Simulation summary

r²SCAN run on Mg4RhPtSi2 (P-6m2) finished: nearest-neighbour Pt–Si distance = 2.44 Å, nearest-neighbour Rh–Si distance = 2.44 Å, shortest Mg–Mg distance = 2.79 Å, nearest-neighbour Mg–Pt distance = 2.84 Å
r2SCAN+rVV10 run on orthorhombic K2PdPo2 (Immm, no. 71) finished: nearest-neighbour Pd–Po distance = 2.75 Å, nearest-neighbour K–Po distance = 3.56 Å
r²SCAN run on monoclinic Pb2Cu3B4O11 (P2/c, no. 13) finished: nearest-neighbour B–O distance = 1.36 Å, nearest-neighbour Cu–O distance = 1.89 Å, nearest-neighbour Pb–O distance = 2.38 Å
r²SCAN run on orthorhombic Ti5Cu (Cmmm, no. 65) finished: shortest Ti–Ti distance = 2.76 Å, nearest-neighbour Ti–Cu distance = 2.79 Å
r²SCAN run on ScPdAs (P21/m) finished: nearest-neighbour Pd–As distance = 2.51 Å, nearest-neighbour Sc–As distance = 2.74 Å
r²SCAN run on tetragonal NdMgSi2 (I4_1/amd, no. 141) finished: shortest Si–Si distance = 2.31 Å, nearest-neighbour Mg–Si distance = 2.76 Å, nearest-neighbour Nd–Si distance = 3.11 Å
r²SCAN run on orthorhombic Nb6WAl (Amm2, no. 38) finished: shortest Nb–Nb distance = 2.78 Å, nearest-neighbour Nb–W distance = 2.80 Å, nearest-neighbour Nb–Al distance = 2.83 Å
r2SCAN+rVV10 run on C6H5ClN2O2 (P-1) finished: nearest-neighbour H–N distance = 1.01 Å, nearest-neighbour C–H distance = 1.08 Å, nearest-neighbour O–N distance = 1.24 Å, nearest-neighbour C–N distance = 1.33 Å, shortest C–C distance = 1.37 Å, nearest-neighbour C–Cl distance = 1.73 Å
r²SCAN run on trigonal LiAgHfCl6 (P-31c, no. 163) finished: nearest-neighbour Hf–Cl distance = 2.46 Å, nearest-neighbour Li–Cl distance = 2.55 Å, nearest-neighbour Ag–Cl distance = 2.76 Å
r2SCAN+U run on trigonal CaInMoF6 (P-31c, no. 163) finished: nearest-neighbour Mo–F distance = 2.07 Å, nearest-neighbour Ca–F distance = 2.27 Å, nearest-neighbour In–F distance = 2.74 Å
r2SCAN+rVV10 run on monoclinic C14H18Cl2N2O2Ti (Cc, no. 9) finished: nearest-neighbour H–C distance = 1.08 Å, nearest-neighbour N–C distance = 1.34 Å, nearest-neighbour C–O distance = 1.39 Å, nearest-neighbour Ti–O distance = 1.77 Å, nearest-neighbour Ti–Cl distance = 2.35 Å
r²SCAN run on tetragonal TiIrPtZn (I-4m2, no. 119) finished: nearest-neighbour Ir–Zn distance = 2.68 Å, nearest-neighbour Ti–Ir distance = 2.68 Å, nearest-neighbour Ti–Pt distance = 2.68 Å
r2SCAN+U+rVV10 run on trigonal Mn3BrCl7 (P3m1, no. 156) finished: nearest-neighbour Mn–Cl distance = 2.39 Å, nearest-neighbour Mn–Br distance = 2.69 Å
r2SCAN+U run on cubic Cu3Ni4ZrO12 (Im-3, no. 204) finished: nearest-neighbour Cu–O distance = 1.89 Å, nearest-neighbour Ni–O distance = 1.92 Å, nearest-neighbour Zr–O distance = 2.44 Å
r2SCAN+rVV10 run on rhombohedral CsGdNb6Cl18 (R3, no. 146) finished: nearest-neighbour Nb–Cl distance = 2.45 Å, nearest-neighbour Gd–Cl distance = 2.66 Å, nearest-neighbour Cs–Cl distance = 3.52 Å
r²SCAN run on tetragonal Ag2CdTiS4 (I-42m, no. 121) finished: nearest-neighbour Ti–S distance = 2.28 Å, nearest-neighbour Ag–S distance = 2.54 Å, nearest-neighbour Cd–S distance = 2.56 Å